First-principles data

(H₃O)Na₃(UO₂)₂(SeO₃)₄·H₂O (#2) | r2SCAN+rVV10 | electron DOS effective mass 31 m₀ | 300 K effective density of conduction-band states N_C 4.4e+21 cm⁻³ | E_CB2 − E_CB1 0.00 eV | hole effective mass m_p* 8.7 m₀ | effective mass of holes within the layers 7.4 m₀ | density of states effective mass of holes 7.2 m₀
Cu1 O7 P2 Zn1 (#2) | r2SCAN meta-GGA | electron DOS effective mass 13 m₀ | 300 K effective density of conduction-band states N_C 1.2e+21 cm⁻³ | splitting between the lowest CB and the next like-spin CB 0.00 eV | hole effective mass m_p* 21 m₀ | density of states effective mass of holes 16 m₀ | effective density of states at the valence band edge at 300 K 1.7e+21 cm⁻³
Zr15VO32 (P1) | r2SCAN+U | electron DOS effective mass 9.7 m₀ | 300 K effective density of conduction-band states N_C 7.6e+20 cm⁻³ | splitting between the lowest CB and the next like-spin CB 0.08 eV | absolute energy difference between the majority- and minority-spin conduction band edges 0.72 eV | density of states effective mass of holes 10 m₀ | effective density of states at the valence band edge at 300 K 8.3e+20 cm⁻³
Cd1 Cl2 (#166) | r2SCAN+rVV10 | electron DOS effective mass 0.38 m₀ | 300 K effective density of conduction-band states N_C 5.8e+18 cm⁻³ | E_CB2 − E_CB1 2.52 eV | hole effective mass m_p* 1.7 m₀ | density of states effective mass of holes 12 m₀ | effective density of states at the valence band edge at 300 K 1e+21 cm⁻³
Ba1 O10 Si3 Yb2 (#11) | r2SCAN meta-GGA | electron DOS effective mass 28 m₀ | 300 K effective density of conduction-band states N_C 3.7e+21 cm⁻³ | splitting between the lowest CB and the next like-spin CB 0.02 eV | hole effective mass m_p* 23 m₀ | density of states effective mass of holes 14 m₀ | effective density of states at the valence band edge at 300 K 1.3e+21 cm⁻³
Cl6 K1 Rb3 V1 (#167) | r2SCAN+U+rVV10 | electron DOS effective mass 8.6 m₀ | 300 K effective density of conduction-band states N_C 6.3e+20 cm⁻³ | splitting between the lowest CB and the next like-spin CB 0.00 eV | density of states effective mass of holes 29 m₀ | effective density of states at the valence band edge at 300 K 3.9e+21 cm⁻³ | valence-band separation E_v1 − E_v2 within the VBM spin channel 0.00 eV
Ba6 Co5 O15 (#1) | r2SCAN+U | electron DOS effective mass 15 m₀ | 300 K effective density of conduction-band states N_C 1.4e+21 cm⁻³ | splitting between the lowest CB and the next like-spin CB 0.20 eV | absolute energy difference between the majority- and minority-spin conduction band edges 0.13 eV | hole effective mass m_p* 5.4 m₀ | density of states effective mass of holes 3.2 m₀
Cs7 Na1 Si8 (#205) | r2SCAN meta-GGA | electron DOS effective mass 1.9 m₀ | 300 K effective density of conduction-band states N_C 6.7e+19 cm⁻³ | E_CB2 − E_CB1 0.00 eV | hole effective mass m_p* 9.4 m₀ | density of states effective mass of holes 9.0 m₀ | effective density of states at the valence band edge at 300 K 6.7e+20 cm⁻³